{"compound": "wurtzite ZnTe", "method": "PBE+D3(BJ)", "cell volume [Å³]": 113.0, "number of formula units Z": 2, "volume per atom [Å³]": 28.24}
{"compound": "ScPt2Ga", "space_group": "#139", "method": "r2SCAN+SOC", "unit-cell volume (8 atoms) [Å³]": 126.1}
{"compound": "ZnS", "space_group": "#186", "method": "DFT (r2SCAN)", "volume of the unit cell [Å³]": 626.1, "number of formula units Z": 16, "volume per atom [Å³]": 19.57}
{"compound": "Ca2InN", "space_group": "P63/mmc", "method": "DFT (r2SCAN)", "volume of the conventional unit cell (Z = 2) [Å³]": 184.1, "volume per atom [Å³]": 23.01}
{"compound": "Ag4Se5S", "space_group": "#59", "method": "DFT (r2SCAN)", "cell volume [Å³]": 476.8, "number of atoms in the cell": 20}
{"compound": "Ti3RuZn2", "space_group": "P4/mmm", "method": "DFT (PBEsol)", "unit cell volume (6 atoms) [Å³]": 87.81}
{"compound": "HfSiSe4", "space_group": "#141", "method": "DFT (r2SCAN)", "cell volume (24 atoms) [Å³]": 589.6}
{"compound": "RbMg2As2H", "space_group": "#107", "method": "DFT (r2SCAN)", "cell volume [Å³]": 289.8, "number of atoms in the cell": 12}
{"compound": "Nb2Ru", "space_group": "#164", "method": "r2SCAN+D3(BJ)", "unit-cell volume (6 atoms) [Å³]": 96.75}
{"compound": "YRhAl4Ge2", "space_group": "#166", "method": "DFT (PBEsol)", "unit cell volume (hexagonal axes, Z = 3) [Å³]": 452.5, "volume per atom [Å³]": 18.85}
{"compound": "Pb2Mg2SeTe3", "space_group": "#115", "method": "hybrid DFT (HSE06)", "volume of the conventional unit cell (8 atoms) [Å³]": 301.8}
{"compound": "BaAgSb", "space_group": "P-6m2", "method": "DFT (LDA)", "unit cell volume (Z = 1) [Å³]": 88.99, "volume per atom [Å³]": 29.66}
{"compound": "Ag2Ru2O7", "space_group": "#15", "method": "DFT (r2SCAN)", "unit cell volume [Å³]": 504.7, "number of atoms in the cell": 44, "volume per atom [Å³]": 11.47}
{"compound": "MgHfPtZn", "space_group": "#216", "method": "DFT (LDA)", "unit cell volume [Å³]": 258.7, "number of atoms in the cell": 16, "volume per atom [Å³]": 16.17}
{"compound": "Pb2BiNbO6", "space_group": "#38", "method": "r2SCAN+rVV10", "cell volume (20 atoms) [Å³]": 330.4}
{"compound": "BaTeO3", "space_group": "#11", "method": "DFT (r2SCAN)", "unit cell volume [Å³]": 187.7, "number of formula units Z": 2}